Simulation summary

## Sc3Ni2CuAl3 in P-62m
r²SCAN results
plasma energy ħω_p: 4.17 eV
Fermi velocity v_F (rms): 4.33 ×10⁵ m/s
ρ_0λ product: 13.6 ×10⁻¹⁶ Ω m²
min. plasma freq.: 3.21 eV
max. plasma freq.: 5.61 eV
ρ_0λ along the best axis: 8.44 ×10⁻¹⁶ Ω m²

## Ba2Zn3 in Immm
r²SCAN results
volume per atom: 30 Å3/atom

## orthorhombic ZnSiN2(010)/cubic Sc4C3(100) heterostructure
r2SCAN+rVV10 with HSE06 band edges results
valence band offset E_v(ZnSiN2) − E_v(Sc4C3): -2.96 eV
conduction band offset E_c(ZnSiN2) − E_c(Sc4C3): 0.95 eV

## VMnIr2 in Pmm2
r²SCAN results
average Bader charge of V: 1.23 e
average Bader charge of Mn: 0.81 e
average Bader charge of Ir: -1.02 e